formula	functional	remark	result
amorphous Si50Ba25P25 oxide	r2SCAN+rVV10	a learned potential made the glass	mean Born effective charge (BEC) on barium atoms 2.64 e; mean Born effective charge (BEC) on oxygen atoms -1.66 e; mean Born effective charge (BEC) on phosphorus atoms 3.37 e; mean Born effective charge (BEC) on silicon atoms 3.20 e
a-Hf0.6Sc0.3Al0.1O1.08N0.48	r2SCAN+rVV10	a learned potential made the glass	mean Born effective charge (BEC) on aluminum atoms 2.92 e; mean Born effective charge (BEC) on hafnium atoms 4.76 e; mean Born effective charge (BEC) on nitrogen atoms -3.10 e; mean Born effective charge (BEC) on oxygen atoms -2.57 e; mean Born effective charge (BEC) on scandium atoms 3.76 e
amorphous Ge15As10Te46Se29	r2SCAN+rVV10	a learned potential made the glass	mean Born effective charge (BEC) on arsenic atoms 1.33 e; mean Born effective charge (BEC) on germanium atoms 2.40 e; mean Born effective charge (BEC) on selenium atoms -1.44 e; mean Born effective charge (BEC) on tellurium atoms -0.18 e
a-Si0.93Al0.07O1.09N0.59	r2SCAN+rVV10	a learned potential made the glass	mean Born effective charge (BEC) on aluminum atoms 2.65 e; mean Born effective charge (BEC) on nitrogen atoms -2.09 e; mean Born effective charge (BEC) on oxygen atoms -1.78 e; mean Born effective charge (BEC) on silicon atoms 3.19 e
a-Sb50Se25Te25	r2SCAN+rVV10	a learned potential made the glass	mean Born effective charge (BEC) on antimony atoms 2.44 e; mean Born effective charge (BEC) on selenium atoms -2.67 e; mean Born effective charge (BEC) on tellurium atoms -2.22 e
a-Hf0.68Lu0.32O0.74N0.74	r2SCAN+rVV10	a learned potential made the glass	mean Born effective charge (BEC) on hafnium atoms 4.64 e; mean Born effective charge (BEC) on lutetium atoms 3.67 e; mean Born effective charge (BEC) on nitrogen atoms -3.23 e; mean Born effective charge (BEC) on oxygen atoms -2.64 e
a-HfO2-ZrO2 (molar ratio 90:10)	r2SCAN+rVV10	a learned potential made the glass	mean Born effective charge (BEC) on hafnium atoms 5.02 e; mean Born effective charge (BEC) on oxygen atoms -2.52 e; mean Born effective charge (BEC) on zirconium atoms 5.21 e
amorphous Si57Ba33Al10 oxynitride with 16% N	r2SCAN+rVV10	a learned potential made the glass	mean Born effective charge (BEC) on aluminum atoms 2.58 e; mean Born effective charge (BEC) on barium atoms 2.63 e; mean Born effective charge (BEC) on nitrogen atoms -2.17 e; mean Born effective charge (BEC) on oxygen atoms -1.85 e; mean Born effective charge (BEC) on silicon atoms 3.05 e